Simulation summary

HSE06 + SOC predicts that InP/ZnSe on ZnSe0.75Te0.25(110) (remark: this method failed a lab check: barrier for electrons) has a conduction-band edge of the second layer above that of the first layer of 0.135 eV. HSE06 + SOC gives In0.25Ga0.75P/Hg0.125Zn0.875S0.6875Se0.3125 on GaAs(110) (remark: this method failed a lab check: barrier for electrons) a conduction-band edge of the second layer above that of the first layer of -0.397 eV.